Calculated properties

We ran r2SCAN+D3(BJ) on TiSn₂S₆ (P3̄1m) and found that its unit-cell volume is 197.9 Å³ and its number of atoms in the cell is 9.